DFT results

formula, symmetry, case, method, result
NbMoSeTe3, P3m1, +3% biaxial strain in the (0001) plane, r2SCAN, mean density of states in a window of roughly ±0.2 eV centred on E_F 0.288 states/eV per atom; spin polarisation near the Fermi level -63.68 %; largest local spin magnetic moment μ_spin 0.621 μB
KNdTe₂(101̄4) [R3̄m]/GaAs(110) [F4̄3m], -, -, r²SCAN+rVV10, work of separation (WoS) 0.341 J/m2; shortest nearest-neighbor distance across the interface 2.64 Å; interfacial dipole -0.723 eV
La2MnZrS6, P21/c, -, r2SCAN, electron m* (∥ b) 1.2 m₀; electron mass in a direction 3° away from the perpendicular to the b–c plane 2.2 m₀; m_e* at 3° from c 4.3 m₀
AgAlO2, Pna21, "-3.6% biaxial strain in the (001) plane, other dimensions held", r2SCAN, "calculated direct gap E_g,dir 1.565 eV"